compound & functional & unit cell volume [Å³] & number of formula units Z \\
\hline
niocalite NbCa$_{7}$Si$_{4}$O$_{17}$F & r2SCAN meta-GGA & 784.8 & 2 \\